Ba<sub>2</sub>CuAg<sub>3</sub>Sb<sub>4</sub> (space group P-4m2, no. 115) | r²SCAN+rVV10 | magnitude of the Cu quadrupole coupling constant 0.852 MHz | highest-frequency Cu NQR line 0.426 MHz
CaNi<sub>3</sub>Al<sub>2</sub> (space group P6/mmm, no. 191) | r²SCAN | magnitude of the Ni quadrupole coupling constant 7.55 MHz | highest-frequency Ni NQR line 3.79 MHz | V<sub>zz</sub>(Al) -2.40 ×10²¹ V/m² | asymmetry parameter η of the Al EFG tensor 0.00 | magnitude of the Al quadrupole coupling constant 8.51 MHz | highest-frequency Al NQR line 2.55 MHz
RbAuI2Br6 (space group P-1) | r²SCAN+rVV10 | magnitude of the I quadrupole coupling constant 2782 MHz | highest-frequency I NQR line 834 MHz
Li<sub>2</sub>Mn<sub>2</sub>Cl<sub>7</sub> (space group C2/m, no. 12) | r²SCAN+U+rVV10 | magnitude of the Mn quadrupole coupling constant 26.7 MHz | highest-frequency Mn NQR line 7.27 MHz
Cs<sub>3</sub>B<sub>6</sub>H<sub>12</sub>S<sub>4</sub>Br (space group P6<sub>3</sub>mc, no. 186) | r²SCAN | magnitude of the Br quadrupole coupling constant 3.47 MHz | highest-frequency Br NQR line 1.73 MHz
Ir<sub>2</sub>Zn<sub>2</sub>Ga (space group P4/mbm, no. 127) | r²SCAN | magnitude of the Ga quadrupole coupling constant 84.6 MHz | highest-frequency Ga NQR line 42.3 MHz
CsGaCrF<sub>6</sub> (space group Imma, no. 74) | r²SCAN+U | magnitude of the Ga quadrupole coupling constant 21.9 MHz | highest-frequency Ga NQR line 11.0 MHz | V<sub>zz</sub>(Cr) 9.87 ×10²¹ V/m² | asymmetry parameter η of the Cr EFG tensor 0.07 | magnitude of the Cr quadrupole coupling constant 35.8 MHz | highest-frequency Cr NQR line 17.9 MHz
CaAl2O(BO3)2 (space group R32) | r²SCAN | magnitude of the Al quadrupole coupling constant 11.2 MHz | highest-frequency Al NQR line 3.35 MHz | V<sub>zz</sub>(B) 2.72 ×10²¹ V/m² | asymmetry parameter η of the B EFG tensor 0.00 | magnitude of the B quadrupole coupling constant 2.67 MHz | highest-frequency B NQR line 1.34 MHz